Simulation summary

At the r2SCAN+rVV10 level, AlSBr [C2/m] shows a formation energy of -1.39 eV/atom. At the r2SCAN meta-GGA level, Y2PdGa [Pmma] shows a shear modulus of 30 GPa and a Young's modulus of 80 GPa. At the DFT (PBEsol) level, Pt2CuAl6 [P-3m1] shows a bulk modulus of 124 GPa. According to HSE06 hybrid DFT, Mg3Zn3S2Se4 [Cm] (remark: without LO-TO splitting) has a highest zone-center phonon of 347 cm-1. At the r2SCAN+U level, the (11-20) surface of Sr6Ni5O15 [R32] (ending in 3 Sr over 3 O, from the bulk band edges) shows a surface electron affinity of 2.74 eV. At the HISS+SOC level, ScLa2 [C2/c] shows a theoretical band gap of 0.00 eV. At the r2SCAN meta-GGA level, V6Mo5Cr [Cmmm] shows a magnetic moment of 0.00 μB/atom. At the r2SCAN meta-GGA level, Cu2ZnSiTe2S2 [Fmm2] (at 300 K) shows a median free path (heat carriers) of 90 nm, a median speed (heat carriers) of 2.2 km/s and a median lifetime (heat carriers) of 36 ps. According to HSE06 + SOC, holes in La3InO6 [Cmc21] has a Seebeck coefficient at 300 K (doping 1e+18 per cm³) of 668 μV/K, a Seebeck coefficient at 300 K (doping 1e+19 per cm³) of 470 μV/K, a Seebeck coefficient at 300 K (doping 1e+20 per cm³) of 277 μV/K and a Seebeck coefficient at 300 K (doping 1e+21 per cm³) of 113 μV/K. At the r2SCAN+rVV10 level, C8H12CuN4O6V2 [P21/c] shows a hole mass (along b) of 45 m_e. According to r2SCAN meta-GGA, B1 cadmium monosulfide has a mean phonon frequency (Cd) of 93 cm-1 and a mean phonon frequency (S) of 191 cm-1. At the r2SCAN meta-GGA level, LaAu2Si2 [I4/mmm] shows a phonon energy below which half of the resistivity at 77 K lies of 7.8 meV. According to r2SCAN meta-GGA, tristrontium tetraphosphate (Sr3P4O13) [P-1] (at 300 K) has a median free path (heat carriers) of 3.2 nm, a median speed (heat carriers) of 2.2 km/s and a median lifetime (heat carriers) of 1.7 ps. According to r2SCAN meta-GGA, TiFePd6 [P4/mmm] has a nearest neighbours (Fe–Pd) of 2.74 Å, a nearest neighbours (Pd–Pd) of 2.74 Å and a nearest neighbours (Ti–Pd) of 2.74 Å. At the r2SCAN meta-GGA level, Ru-99 Moessbauer spectrometry of Sc5Ru4Pb [P4/mmm] shows a mean isomer shift against Ru metal of -0.12 mm/s. According to r2SCAN+rVV10, C16H15ClN4O2 [P-1] has an electrons per atom (filled shells, N 2p) of 3.2, a band centre from the valence band top (filled shells, N 2p) of -5.32 eV, an electrons per atom (filled shells, Cl 3p) of 5.1 and a band centre from the valence band top (filled shells, Cl 3p) of -3.76 eV. According to PET-OMAD-S (machine-learned potential), MgZnLa4N4 [Cmmm] has a formation energy of -0.98 eV/atom. According to DFT (PBEsol), Ga2SnTe [I-42d] has an elastic constant C44 of 29.77 GPa, a Poisson's ratio (Hill average) of 0.269, a longitudinal speed of sound in a polycrystal of 3.702 km/s, a transverse speed of sound in a polycrystal of 2.082 km/s and an elastic Debye temperature of 223.0 K. According to TPSS, niobium subnitride (Nb2N) [R-3m] has a density of states within about 0.2 eV of the Fermi level of 0.725 states/eV per atom and a mean Fermi velocity of 3.981 10⁵ m/s. At the PET-OMat-S (machine-learned potential) level, TiAuAl [P63/mmc] (-0.75% biaxial strain in the (10-10) plane) shows a volume of 16.3 Å³/atom. At the PET-MAD-S 1.6 (machine-learned potential) level, Ba4Po3S [Pm-3m] shows a volume of 42.9 Å³/atom. At the r2SCAN meta-GGA level, Ba5Mg2 [Ibam] shows a density of 3.38 g/cm³. According to r2SCAN meta-GGA, Ba2CaPdO6 [Fm-3m] has a magnetisation of 0.16 T and a spin polarisation at Fermi level of -100 %. At the r2SCAN+rVV10 level, KSnP [R3m] shows a distance to the next valence band of 0.72 eV.